With r2SCAN, we obtain for AgCaF6Sc (P42nm) a stiffness matrix element C11 of 71.6 GPa, a stiffness matrix element C12 of 60.7 GPa, a stiffness matrix element C13 of 57.9 GPa, a stiffness matrix element C33 of 119 GPa, a stiffness matrix element C44 of 10.7 GPa and a stiffness matrix element C66 of 54.7 GPa. Calculations on n-type conduction in Ge2STe (P21/m) with r²SCAN + spin-orbit coupling (remark: The undoped crystal's own electrons and holes change the coefficient by 10 μV/K or more up to 10¹⁸ per cm³ at 600 K and up to 10¹⁹ at 900 K, and the second set's often at heavier doping and lower temperature too. Those values, of which some even have their sign reversed, hang on the gap, and on giving electrons and holes the same relaxation time. r2SCAN usually makes a gap too narrow. HSE06 gives these bands a gap of 0.83 eV) yield a Seebeck coefficient (1e+19 cm⁻³ doping, 900 K) of -371 μV K⁻¹, a Seebeck coefficient (1e+20 cm⁻³ doping, 900 K) of -290 μV K⁻¹ and a Seebeck coefficient (1e+21 cm⁻³ doping, 900 K) of -153 μV K⁻¹. Calculations on petzite Ag3AuTe2 with r2SCAN yield a one-dimensional rms displacement of Ag atoms at 298 K of 0.189 Å, a one-dimensional rms displacement of Au atoms at 298 K of 0.183 Å and a one-dimensional rms displacement of Te atoms at 298 K of 0.152 Å. With r²SCAN+rVV10, we obtain for hexagonal La10Si8O3(10-10) on trigonal silica(10-10) a minimum interfacial distance of 2.24 Å. Calculations on AcBiCd2O6 (R3) with r2SCAN yield a mn* parallel to the (001) plane of 0.29 m_0 and an electron effective mass along c of 0.34 m_0. With r2SCAN, we obtain for As2GePd6 (P-62m) a bare conduction-electron plasma energy Ep of 4.10 eV, a minimum principal-axis bare plasma energy ħω_p,min of 3.91 eV, a first (lowest) plasmon energy of 16.34 eV, a −Re(ε)/Im(ε) at a wavelength of 633 nm of 0.02, an opaque-surface solar absorptance α_sol of 42 % and a fraction of daylight transmitted by a 10-nm-thick film of 21 %. With r²SCAN with HSE06 band edges, we obtain for Mo on As's site in NaW2O5(AsO4) (P212121) (remark: further charges may be stable) a transition level ε(0/+) measured from the VBM of 3.20 eV and a transition level ε(0/+) measured down from the CBM of 0.02 eV. With r2SCAN, we obtain for Ca2LaCu2GaO7 (P1) a stiffness matrix element C11 of 240 GPa, a stiffness matrix element C12 of 83.9 GPa, a stiffness matrix element C13 of 75.3 GPa, a stiffness matrix element C22 of 226 GPa, a stiffness matrix element C23 of 77.0 GPa and a stiffness matrix element C33 of 183 GPa. With r2SCAN, we obtain for Fe2Ni15Y2 (R-3m) an Y 4d partial density of states at the Fermi level per eV per Y atom of 0.36, a Fe 3d partial density of states at the Fermi level per eV per Fe atom of 0.69 and a Ni 3d partial density of states at the Fermi level per eV per Ni atom of 0.88. With r2SCAN, we obtain for CInY3 (Pm-3m) a stiffness matrix element C11 of 183 GPa, a stiffness matrix element C12 of 33.3 GPa and a stiffness matrix element C44 of 67.1 GPa. With r²SCAN shifted to the HSE06 gap, we obtain for Cs2PaUO6 (Fm-3m) a direct absorption onset at α = 10 μm⁻¹ of 5.65 eV, a linear absorption coefficient (direct transitions, 589 nm) of 0.00 per μm and a theoretical maximum power conversion efficiency of a 0.5 μm thick solar cell from direct absorption of 0.0 %. With HSE06, we obtain for O8SrV3 (C2/m) a calculated electronic band gap of 2.4 eV. With r²SCAN+rVV10 shifted to the HSE06 gap, we obtain for Rb2KAmCl6 (R-3m) a direct absorption onset at α = 1 μm⁻¹ of 4.96 eV, a calculated energy difference ΔE (absorption onset minus band gap) of 1.89 eV, a direct absorption onset at α = 10 μm⁻¹ of 6.71 eV, a linear absorption coefficient (direct transitions, 589 nm) of 0.00 per μm and a theoretical maximum power conversion efficiency of a 0.5 μm thick solar cell from direct absorption of 0.5 %. With r²SCAN+rVV10, we obtain for Sr4SbAs2 (I-42d) (remark: metallic, and in good metals electrons carry most of the heat) a bulk/shear modulus ratio of 2.08, a longitudinal sound velocity of 3.70 km s⁻¹, a transverse elastic wave velocity vt of 2.00 km s⁻¹, a vm of 2.24 km s⁻¹, a Debye temperature of 211 K and a minimum lattice thermal conductivity of 0.43 W/m·K. Calculations on O9Sr2Ta5 (P4/mmm) with Eliashberg theory (on r²SCAN's linear response, with PBEsol's spin-orbit correction) yield an electronic heat capacity coefficient calculated with r2SCAN, after any correction for spin-orbit interaction of 6.16 mJ/(mol K²), a superconducting transition temperature from anisotropic Eliashberg theory in r2SCAN, including any correction for spin-orbit coupling of 1.2 K, an electron-phonon mass enhancement parameter λ of 0.23, a superconducting critical temperature Tc (isotropic Migdal–Eliashberg, r2SCAN, with any spin–orbit coupling correction) of 0.0 K, an electron–phonon coupling constant times mean square phonon energy (r2SCAN, including any spin–orbit correction) of 387 meV² and an ω_log of 29.3 meV. With HSE06 + spin-orbit coupling, we obtain for holes in MoN2 (P63/mmc) a maximum PF/τ at 300 K with a Seebeck coefficient of at least 100 μV/K in magnitude of 6.8 ×10¹⁰ W/(m K² s). With HSE06 + spin-orbit coupling, we obtain for n-type conduction in beta-antimony(III) oxide a Seebeck coefficient (1e+18 cm⁻³ doping, 600 K) of -554 μV K⁻¹, a Seebeck coefficient (1e+19 cm⁻³ doping, 600 K) of -359 μV K⁻¹, a Seebeck coefficient (1e+20 cm⁻³ doping, 600 K) of -181 μV K⁻¹ and a Seebeck coefficient (1e+21 cm⁻³ doping, 600 K) of -62 μV K⁻¹. Calculations on AgCuF6 (R-3) ((11-20)-plane biaxial strain: -1.2%) with r²SCAN+D4 yield a cell volume per atom of 12 Å3/atom. Calculations on Fe2Ir (Cmcm) with r2SCAN yield a calculated electronic band gap of 0.0 eV. Calculations on Y7Ru2Se2 (Imm2) with r2SCAN yield an Y 4d partial density of states at the Fermi level per eV per Y atom of 0.58, a Ru 4d partial density of states at the Fermi level per eV per Ru atom of 0.33 and a Se 4p partial density of states at the Fermi level per eV per Se atom of 0.067. Calculations on C13H17N3O4 (P-1) with r²SCAN+rVV10 yield a formation energy of -0.2 eV atom⁻¹. With r2SCAN, we obtain for a substitutional In impurity at the Ti site (InTi) in a-SrTiO (atomic ratio Sr:Ti:O = 20:20:60) (site-to-site average) (remark: the same calculation in HSE06 failed its lab check; a learned potential made the glass) a transition level ε(−/0) measured from the VBM of 0.29 eV, a transition level ε(2−/−) measured from the VBM of 3.63 eV, a transition level ε(3−/2−) measured from the VBM of 2.99 eV and a transition level ε(3−/−) measured from the VBM of 3.31 eV. With r²SCAN+rVV10, we obtain for Bi5Cs3Cu2S10 (Pnnm) a formation energy of -0.7 eV atom⁻¹. Calculations on Ag3FSe (P21/c) with HSE06 yield a calculated smallest direct gap of 0.81 eV, a calculated fundamental gap including spin–orbit effects of 0.72 eV and a calculated smallest direct gap including spin–orbit coupling (SOC) of 0.81 eV.